| Formula | Space group | Method | Remark | Result |
|---|---|---|---|---|
| K2CaCdP2 | Ibam | r²SCAN+rVV10 | - | electron effective mass for density of states calculations 0.26 m_e; conduction band effective density of states Nc at 300 K 3.3e+18 per cm³; energy separation to the next conduction band 0.38 eV; hole mass 1.3 m_e; m*_DOS,h 2.3 m_e; valence-band effective DOS at 300 K 8.8e+19 per cm³ |
| α-MoGe2(001)/orthorhombic Cu2CdGeS4(110) interface | - | r²SCAN+rVV10 with HSE06 band edges | this method failed a lab check: a barrier's change between two metals on one substrate | n-type barrier height 0.97 eV; p-type barrier height 0.72 eV |